crystal, symmetry, method, result
C14 Laves phase ScTc2, P63/mmc, PET-OMAD-S (machine-learned potential), cell volume (12 atoms) 197.0 Å³
FrAuSe, Cmcm, r2SCAN+rVV10, cell volume 439.2 Å³; number of atoms in the cell 12; volume per atom 36.60 Å³